DFT results

cubic TiOs2Be (Fm-3m); DFT (PBEsol); cell volume 204.8 Å³; number of formula units Z 4
alpha-Co2SiO4; DFT (PBEsol); cell volume (Z = 4) 279.4 Å³
monoclinic RuCoNi2 (Cm); MACE-MPA-0 (machine-learned potential); conventional cell volume (Z = 2) 95.12 Å³
orthorhombic ordered Ge0.25Si0.75O2 (Immm); DFT (PBE); unit cell volume 205.4 Å³; number of atoms in the cell 24; volume per atom 8.557 Å³
trigonal Hf5SSe4Te5 (P3m1); rev-vdW-DF2; volume of the conventional unit cell 403.1 Å³; number of formula units Z 1
V3Ru4Zn (R-3m); r2SCAN+SOC; unit cell volume (hexagonal axes) 318.4 Å³; number of formula units Z 3
rhombohedral MnCr2TiS6 (R3); DFT (r2SCAN); cell volume (hexagonal axes, 30 atoms) 529.8 Å³
orthorhombic ordered Mg0.5Zn0.5Se (Pna2_1); r2SCAN+rVV10; conventional cell volume 387.7 Å³; number of atoms in the cell 16
Sc4Rh2CuZn (R-3m); DFT (PBEsol); unit cell volume (hexagonal axes) 400.9 Å³; number of formula units Z 3
LaAu2Pt3 (Cmmm); vdW-DF2; cell volume V (12 atoms) 268.3 Å³
orthorhombic La3CuSn2 (Pnma); DFT (PBEsol); unit-cell volume (24 atoms) 683.0 Å³
β-NaFeO2-type LiInSe2; PET-OMAD-S (machine-learned potential); unit cell volume 414.2 Å³; number of atoms in the cell 16
tetragonal Ti3O4 (I4/mmm); DFT (r2SCAN); unit cell volume (14 atoms) 138.7 Å³; volume per atom 9.910 Å³
Nb6FeRu (Pm-3); PET-OMat-S (machine-learned potential); conventional cell volume 135.7 Å³; number of atoms in the cell 8
orthorhombic Cs2MgSi (Cmcm); hybrid DFT (HSE06); unit-cell volume (16 atoms) 679.9 Å³
triclinic OH2SeCl2 (P1); r2SCAN+rVV10; volume of the unit cell (6 atoms) 104.5 Å³
tetragonal ordered Mg0.5Hg0.5Te (I-42d); DFT (r2SCAN); volume of the unit cell 554.9 Å³; number of atoms in the cell 16
NdTeCl (P4/nmm); SCAN+rVV10; unit cell volume 161.4 Å³; number of atoms in the cell 6
tetragonal BiTaO4 (I4_1/a); DFT (PBEsol); unit cell volume (Z = 4) 316.1 Å³
Cd2Zn8Se3S5Te2 (C2); DFT (r2SCAN); unit cell volume 930.7 Å³; number of atoms in the cell 40; volume per atom 23.27 Å³
MoSb2O6(SO4)2 (R-3); r2SCAN+rVV10; volume of the conventional unit cell (hexagonal axes, 57 atoms) 690.3 Å³
In6P4AsSb (P3m1); DFT (r2SCAN); unit cell volume 332.2 Å³; number of atoms in the cell 12
rhombohedral Li2ZrTeO6 (R3); hybrid DFT (HSE06); cell volume (hexagonal axes) 319.5 Å³; number of formula units Z 3; volume per atom 10.65 Å³
trigonal NbWSiC3 (P3m1); PET-MAD-S 1.6 (machine-learned potential); unit cell volume (6 atoms) 74.26 Å³
tetragonal Li5HfNAs2 (P4/mmm); DFT (PBEsol); unit cell volume (9 atoms) 131.7 Å³
CrFePtPd (Pmm2); SevenNet-0 (machine-learned potential); cell volume V 54.82 Å³; number of formula units Z 1; volume per atom 13.70 Å³
orthorhombic ZrAsS (Immm); DFT (r2SCAN); unit cell volume 232.1 Å³; number of formula units Z 4
orthorhombic TiGe3O8 (C222); DFT (PBEsol); volume of the conventional unit cell 258.8 Å³; number of formula units Z 2; volume per atom 10.78 Å³
trigonal Be27PoS26 (P3m1); DFT (r2SCAN); cell volume V (Z = 1) 800.3 Å³; volume per atom 14.82 Å³
tetragonal ordered AlAs0.4Sb0.6 (I-4m2); DFT (PBEsol); unit cell volume (20 atoms) 533.0 Å³; volume per atom 26.65 Å³
orthorhombic MnW23N48 (C222); DFT (r2SCAN); unit-cell volume 2952 Å³; number of formula units Z 2
orthorhombic Nb3GaC (Cmcm); DFT (r2SCAN); unit-cell volume (Z = 4) 297.6 Å³